Calculated properties

| formula | symmetry | system | theory | ΔE_C (RPBE) [eV] |
|---|---|---|---|---|
| CaCu2In | Pmma | (001) facet | RPBE | 3.61 |